compound; symmetry; functional; result
Sc8CuIn3; P63mc; r²SCAN; "log-log slope of magnetic moment versus volume 0.03; bulk modulus B 71.6 GPa"
Tl2ZnSe4; I-4, no. 82; PET-OMAD-S (machine-learned potential); "softest optical mode frequency at q = 0 (negative if unstable) 50.76 cm⁻¹; direction-averaged lattice contribution to the thermal conductivity at room temperature 2.201 W/(m K); in-plane (⊥ c) lattice thermal conductivity at room temperature 2.254 W/(m K); lattice thermal conductivity parallel to c (300 K) 2.096 W/(m K); Tr(κL)/3 at room temperature with zero isotopic mass variance 2.229 W/(m K)"